{"compound": "(11-22) Ca3C3Se surface", "space_group": "No. 187", "method": "r²SCAN", "E_surf [J m-2]": 0.93}